Computed values

1. Mg1 Se3 Th1 (space group Pnma): r2SCAN+rVV10 cell volume per atom 24.3 Å^3/atom
2. Ca1 N2 Sn1 (space group R-3m): r2SCAN+rVV10 m*_DOS,e 0.21 m_0, effective electron mass mn* in the direction of lowest mass 0.20 m_0, effective electron mass mn* in the direction of largest mass 0.23 m_0, energy separation to the next conduction band at the CBM 2.30 eV, hole density-of-states effective mass 2.81 m_0, lowest hole effective mass in any crystal direction 0.62 m_0
3. Mg3Ga2N4 (space group P-3m1): r2SCAN, of the electrons alone, at long wavelengths n 2.374, birefringence 0.027
4. Mn1 Pd2 Zn1 (space group I4/mmm): r2SCAN meta-GGA largest atomic magnetic moment 4.11 μ_B, net magnetization 0.00 T, magnitude of the spin polarisation of the Fermi-level density of states 0.0 %, energy change from FM to the most stable non-FM ordering -70 meV per magnetic atom
5. LuPdP (space group Pnma): r2SCAN meta-GGA magnetic moment per atom 0.00 μB/atom
6. ordered Mg0.25Zn0.75S (space group P3m1), neutral vacancy on the sulfur sublattice (site 1 of 4), +1% biaxial (0001) strain, 32-atom supercell, elemental reference states: PET-OMAD-S (machine-learned potential) E_f 3.74 eV
7. zincblende ZnSe: HSE06 hybrid DFT theoretical Eg^dir 2.522 eV [measured: band gap 2.69 eV]
8. NaH (space group Fm-3m): rSCAN mh* (harmonic average over directions) 1.527 m_0
9. Al1 Rb1 S2 (space group C2/c): r2SCAN+rVV10 D_calc 2.66 g/cc, energy relative to competing phases 28 meV/atom, cohesive energy Ec 4.19 eV/atom
10. Al1 In5 N3 P3 (space group P31m): GGA-PBE cell volume per atom 19.8 Å^3/atom
11. Mg1 Na3 Ni4 O8 (space group P2/m): r2SCAN meta-GGA D_calc 4.95 g/cc, energy relative to competing phases 22 meV/atom, cohesive energy Ec 4.44 eV/atom
12. BaGeP2S6 (space group P21): r2SCAN+rVV10 E_f -0.82 eV/atom
13. As1 B2 Sb1 (space group P-4m2), (001) plane strained biaxially by +2.4%: PET-MAD-S 1.6 (machine-learned potential) cell volume per atom 16.3 Å^3/atom
14. ordered InSe0.5S0.5 (space group P3m1), isolated sheet, 4-layer-thick film: PBE+D3(BJ) cleaving energy 0.31 J/m2
15. Cl9 Cs3 Tl2 (space group P-3m1): r2SCAN+rVV10 theoretical Eg 1.20 eV
16. YPt2Al (space group Pnma): r2SCAN meta-GGA D_calc 11.37 g/cc, energy relative to competing phases 56 meV/atom, cohesive energy Ec 5.99 eV/atom, density of states at the Fermi level 0.49 per eV per atom